DFT results

orthorhombic BBe2CuS4 (space group Pnma, #62)
functional: a fit to the RPA's screening (on r2SCAN's bands)
inverse screening radius: 1.34 Å⁻¹

trigonal HfS2 (hafnium sulfide) (space group P-3m1, #164)
functional: a fit to the RPA's screening (on r2SCAN's bands)
inverse screening radius: 1.27 Å⁻¹